DFT results

* Zn$_3$Be$_2$S$_3$Se$_2$ (space group R3m): r2SCAN (remark: doubtful) lattice thermal conductivity along the c axis at 300 K 11.32 W/(m K)
* Zn$_2$Cd$_2$S$_3$Te (space group P3m1): r2SCAN (remark: doubtful) lattice thermal conductivity along the c axis at 300 K 2.404 W/(m K)